| Compound | Space group | Case | Functional | Remark | Result | experiment |
|---|---|---|---|---|---|---|
| trigonal Gd2AsCl2 | P-3m1 | - | r2SCAN+rVV10 | - | nearest-neighbour Gd–Cl distance 2.83 angstrom; nearest-neighbour Gd–As distance 2.84 angstrom | - |
| Al6IrO12 | R-3 | - | r²SCAN | - | shear modulus μ 120 GPa; Young's modulus 309 GPa | - |
| cinnabar-type HgSe | P3221 | electrons | r2SCAN+SOC | The undoped crystal's own electrons and holes change the coefficient by 10 μV/K or more up to 10¹⁸ per cm³ at 900 K, and the second set's often at heavier doping and lower temperature too. Those values hang on the gap, and on giving electrons and holes the same relaxation time. r2SCAN usually makes a gap too narrow. HSE06 gives these bands a gap of 1.40 eV | 600 K Seebeck coefficient when doped to 1e+18 carriers per cubic centimeter -498 μV K⁻¹; 600 K Seebeck coefficient when doped to 1e+19 carriers per cubic centimeter -300 μV K⁻¹; 600 K Seebeck coefficient when doped to 1e+20 carriers per cubic centimeter -117 μV K⁻¹ | - |
| tetragonal SrWO4 | - | neodymium on the strontium site (Nd_{Sr}) | r2SCAN with HSE06 band edges | further charges may be stable | zero-phonon transition energy for hole capture by the q = 0 defect 4.65 eV; Franck-Condon shift dFC for capture of a hole by a center of charge 0 1.03 eV; average phonon energy for hole capture in charge state 0 79 meV; Huang–Rhys factor S (lower bound, hole capture, q = 0) 13.1; classical activation energy for non-radiative capture of a hole by the defect with charge 0 3.16 eV; photoluminescence peak energy for radiative recombination of a valence-band hole with the defect in charge state 0 3.62 eV | - |
| cubic RbTaF6 | Fm-3m | +1% uniaxial deformation along [001] | HISS | - | computed energy band gap 9.88 eV | - |
| tetragonal LaRhC2 | P41 | electron carriers | r2SCAN+SOC | The undoped crystal's own electrons and holes change the coefficient by 10 μV/K or more up to 10²⁰ per cm³ at 300 K, up to 10²¹ at 600 K and up to 10²¹ at 900 K, and the second set's often at heavier doping and lower temperature too. Those values, of which some even have their sign reversed, hang on the gap, and on giving electrons and holes the same relaxation time. r2SCAN can close a real gap. HSE06 gives these bands a gap of 0.19 eV | 600 K Seebeck coefficient when doped to 1e+18 carriers per cubic centimeter 28 μV K⁻¹; 600 K Seebeck coefficient when doped to 1e+19 carriers per cubic centimeter 24 μV K⁻¹; 600 K Seebeck coefficient when doped to 1e+20 carriers per cubic centimeter -16 μV K⁻¹; 600 K Seebeck coefficient when doped to 1e+21 carriers per cubic centimeter -120 μV K⁻¹ | - |
| KMnInI4 | P21/m | - | r2SCAN+U+rVV10 | - | ΘCW -6.8 K | - |
| orthorhombic YPdGa2(010) slab | Cmcm | film 10.0 angstroms in thickness | HSE | - | mean density of states in a window of roughly ±0.2 eV centred on EF 0.360 states/eV per atom | - |
| XeF4(10-2)/BiScO3(010) stack | - | - | r2SCAN+rVV10 with HSE06 band edges | - | band offset VBM(XeF4) − VBM(BiScO3) -1.24 eV | - |
| IrGeSe | P21 | - | r²SCAN | - | separation of the closest pair of atoms 2.395 angstrom | - |
| monoclinic Fr2Mg2S3 | C2/m | - | r2SCAN+rVV10 | - | Vzz at the Fr nucleus -23.8 ×10²¹ V/m²; Fr quadrupolar asymmetry parameter ηQ 0.61; Vzz at the Mg nucleus 0.88 ×10²¹ V/m²; Mg quadrupolar asymmetry parameter ηQ 0.99; magnitude of e²qQ/h at the Mg site 4.23 MHz; highest-frequency Mg NQR line 1.12 MHz | - |
| 6H-PbI2 | - | - | rev-vdW-DF2 | - | formation enthalpy -0.94 eV per atom | PbI2 (P-3m1): formation enthalpy = -175.48 kJ/mol (298 K) |
| monoclinic Li3Zn2SbO6 | C2/m | p-type carriers | HSE06+SOC | - | 600 K Seebeck coefficient when doped to 1e+18 carriers per cubic centimeter 832 μV K⁻¹; 600 K Seebeck coefficient when doped to 1e+19 carriers per cubic centimeter 633 μV K⁻¹; 600 K Seebeck coefficient when doped to 1e+20 carriers per cubic centimeter 436 μV K⁻¹; 600 K Seebeck coefficient when doped to 1e+21 carriers per cubic centimeter 247 μV K⁻¹ | - |
| tetragonal Sr2Cu2ZnO2S2(101) slab | I4/mmm | outermost layer ZnO, subsurface S, from the bulk band edges | HSE | - | E_vac − E_CBM 2.76 eV | - |
| tetragonal CdNi2O4 | I41/amd | - | r2SCAN+U | - | MFP above which phonons contribute half of κL at 300 K from the Boltzmann transport equation with r²SCAN+U 36.7 nm; r2SCAN+U BTE 4ph share of heat-carrying phonon scattering at T = 300 K 3.5 % | - |
| hexagonal Sm2Zn6Ge3(10-10) slab | P-62m | outermost layer Ge, subsurface Sm | r²SCAN | - | work function Φ 3.63 eV | - |